DFT (r2SCAN) predicts that Ti₃VC₂Sb₂ (P3m1) has an energy above the convex hull of 32 meV atom⁻¹, a cohesive energy Ec of 5.56 eV/atom, a DOS(EF) of 0.43 per eV per atom, a band value of the electronic specific heat coefficient of 8.08 mJ/(mol K²), a mass per unit volume of 6.60 g/cm³ and a formation enthalpy with spin-orbit coupling of -0.675 eV/atom.
DFT (r2SCAN) predicts that Pd3PtAu2 (Cmmm) has an energy above the convex hull of 44 meV atom⁻¹, a cohesive energy Ec of 4.18 eV/atom, a DOS(EF) of 1.03 per eV per atom, a band value of the electronic specific heat coefficient of 14.58 mJ/(mol K²), a mass per unit volume of 15.91 g/cm³ and a formation enthalpy with spin-orbit coupling of -0.056 eV/atom.
DFT (r2SCAN) gives Ba₂LaSbO₆ (R3̄) a S_vib(50 K) of 31 J/(mol K), a S_vib(100 K) of 90 J/(mol K), a S_vib(200 K) of 192 J/(mol K), a S_vib(298 K) of 270 J/(mol K), a S_vib(600 K) of 427 J/(mol K) and a S_vib(1000 K) of 550 J/(mol K).
DFT (r2SCAN) gives intermetallic ZrCoPdZn (F4̄3m) an energy above the convex hull of 38 meV atom⁻¹, a cohesive energy Ec of 4.44 eV/atom, a DOS(EF) of 0.37 per eV per atom, a band value of the electronic specific heat coefficient of 3.52 mJ/(mol K²) and a mass per unit volume of 8.75 g/cm³.